Simulation summary

* MgPbSSe [P4/mmm]: DFT (PBEsol) B0 61 GPa
* SrWNiP2 [I-4m2]: r2SCAN meta-GGA B0 89 GPa
* V₅Ga₂C₃ [R-3m]: r2SCAN meta-GGA B0 204 GPa
* BaGdO₂ [R-3m]: r2SCAN meta-GGA B0 104 GPa
* Rb₂In₂(Te₄O₁₀)(TeO₃)₂ [P-1]: r2SCAN meta-GGA B0 34 GPa
* BaCuZnIn [R3m]: DFT (PBEsol) B0 45 GPa
* UAsSe [P4/nmm]: r2SCAN meta-GGA B0 83 GPa [lab value: bulk modulus 99 GPa]
* lithium tetrachloroaurate [C2/c]: r2SCAN meta-GGA B0 10 GPa
* MgSnF₄ [P-1]: r2SCAN meta-GGA B0 38 GPa
* MgAlF₅ [C2/c]: r2SCAN meta-GGA B0 96 GPa
* Ba₆PdSe₅ [C2/m]: r²SCAN+rVV10 B0 39 GPa
* Hf4ON [P21/c]: r2SCAN meta-GGA B0 187 GPa
* Nd₂Fe₃CoSi₄ [C222]: r2SCAN meta-GGA B0 109 GPa
* Pd5InTe [P4/mmm]: r2SCAN meta-GGA B0 138 GPa
* Pt8Ag [I4/mmm]: r2SCAN meta-GGA B0 250 GPa
* NiRh₃ [Pmmn]: r2SCAN meta-GGA B0 231 GPa
* AgZn2BO4 [I-42m]: r2SCAN meta-GGA B0 165 GPa
* RbTi₃N₄ [P6₃/mmc]: r2SCAN meta-GGA B0 179 GPa
* YCo₂Al₅ [Immm]: r2SCAN meta-GGA B0 107 GPa
* IrCuAl2 [P-6m2]: HSE06 hybrid DFT B0 152 GPa
* Fe13Ga3 [Amm2]: r2SCAN meta-GGA B0 152 GPa
* HfCuGe [I4/mmm]: DFT (PBEsol) B0 152 GPa
* Mg₈Rh [I4/mmm]: r2SCAN meta-GGA B0 48 GPa
* Ti6VTe2 [P-62m]: r2SCAN meta-GGA B0 114 GPa